Calculated properties

m-HfO₂, In_{Hf}–Ti_{Hf} center by hybrid DFT (HSE06) -> pair binding energy for Fermi level in the middle of the gap (energy released on pairing) 0.17 eV, pair binding energy for Fermi level at the conduction band minimum (energy released on pairing) -0.33 eV, pair binding energy for neutral defects (energy released on pairing) 0.19 eV
α-quartz SiO₂, S_{O}–Liᵢ center by hybrid DFT (HSE06) (remark: the host may rearrange around S_O–Li_i(-1); the host may rearrange around Li_i(-1)) -> pair binding energy for Fermi level at the conduction band minimum (energy released on pairing) 0.73 eV